Simulation summary

Compound; Symmetry; Functional; Remark; B/G; Longitudinal sound velocity [km/s]; Transverse speed of sound [km/s]; Average acoustic velocity [km/s]; θ_D [K]; κ_L,min [W m-1 K-1]
CoPdPt2; P4/mmm; r2SCAN meta-GGA; metallic, and in good metals electrons carry most of the heat; 2.51; 4.63; 2.36; 2.65; 325; 0.89
orthorhombic MgAuZn; Cmcm, orthorhombic; r2SCAN meta-GGA; metallic, and in good metals electrons carry most of the heat; 2.56; 3.78; 1.92; 2.15; 246; 0.63
monoclinic MgZr₅P₆; C2/m, monoclinic; r2SCAN meta-GGA; metallic, and in good metals electrons carry most of the heat; 1.65; 6.82; 3.95; 4.38; 492; 1.2
monoclinic CoNi₂; C2/c, monoclinic; r2SCAN meta-GGA; metallic, and in good metals electrons carry most of the heat; 2.09; 6.26; 3.38; 3.78; 512; 1.5
monoclinic Ba₃Mg₂As₄; C2/m, monoclinic; r²SCAN+rVV10; -; 1.56; 4.15; 2.44; 2.70; 261; 0.53
tetragonal Y₂MgZn₄Ga₃; P-4m2, tetragonal; r2SCAN meta-GGA; metallic, and in good metals electrons carry most of the heat; 1.61; 4.91; 2.86; 3.17; 357; 0.85
La12Fe6Ge; Im-3; r2SCAN meta-GGA; metallic, and in good metals electrons carry most of the heat; 3.21; 2.80; 1.31; 1.48; 145; 0.33
monoclinic RbCrIO₆; C2, monoclinic; r2SCAN meta-GGA; -; 2.51; 4.61; 2.35; 2.63; 312; 0.82
orthorhombic ZrPd₄Pt₃; Immm, orthorhombic; r2SCAN meta-GGA; metallic, and in good metals electrons carry most of the heat; 2.67; 4.59; 2.29; 2.57; 306; 0.82
monoclinic PbTi(PO₄)₂; C2/c, monoclinic; r2SCAN meta-GGA; -; 1.47; 5.09; 3.04; 3.36; 422; 1.1
Y5Sc3As8; R-3m; r2SCAN meta-GGA; metallic, and in good metals electrons carry most of the heat; 1.46; 5.53; 3.31; 3.66; 382; 0.83
rhombohedral Sc₄CoRh₂Zn; R-3m, rhombohedral; r2SCAN meta-GGA; metallic, and in good metals electrons carry most of the heat; 2.28; 5.40; 2.84; 3.18; 369; 0.94
tetragonal MoCrB₂; I-4m2, tetragonal; r2SCAN meta-GGA; metallic, and in good metals electrons carry most of the heat; 1.26; 8.72; 5.42; 5.97; 841; 2.4
trigonal Ba₃Ge₆O₉N₄; P3, trigonal; r2SCAN meta-GGA; -; 1.85; 5.07; 2.84; 3.16; 376; 0.96
rhombohedral NaZn₄P₃; R-3m, rhombohedral; r2SCAN meta-GGA; -; 1.59; 5.01; 2.93; 3.25; 366; 0.87
hexagonal SrInSn; P6₃/mmc, hexagonal; r2SCAN meta-GGA; metallic, and in good metals electrons carry most of the heat; 1.54; 3.54; 2.09; 2.31; 218; 0.43
Y2ZrSb3; I4/mmm; r²SCAN+rVV10; metallic, and in good metals electrons carry most of the heat; 1.69; 4.63; 2.66; 2.96; 291; 0.61
cuspidine-type Nd₄Ga₂O₉; -; r2SCAN meta-GGA; -; 2.33; 5.66; 2.96; 3.31; 395; 1.0
orthorhombic Ag₂BiO₃; Pnn2, orthorhombic; r2SCAN meta-GGA; -; 8.57; 3.82; 1.21; 1.38; 166; 0.57
monoclinic Ba₂CuF₇; C2/c, monoclinic; r2SCAN meta-GGA; -; 2.38; 3.95; 2.05; 2.29; 272; 0.71
trigonal Ca₃Mn₂Cu₂As₄; P-3m1, trigonal; r2SCAN meta-GGA; -; 1.45; 5.10; 3.05; 3.38; 367; 0.83
orthorhombic VFeSi; Amm2, orthorhombic; r2SCAN meta-GGA; metallic, and in good metals electrons carry most of the heat; 1.81; 7.18; 4.05; 4.50; 582; 1.6
tetragonal Cr₂NiIr₉; P4/mmm, tetragonal; r2SCAN meta-GGA; metallic, and in good metals electrons carry most of the heat; 1.57; 5.49; 3.22; 3.57; 445; 1.2
Er(SeO3)F; P21/c; r2SCAN meta-GGA; -; 1.51; 4.62; 2.74; 3.03; 383; 1.0